{"compound": "Rb3CeDy3Se8", "space_group": "R-3m", "method": "r2SCAN+rVV10", "ΔH_f [eV per atom]": -1.99}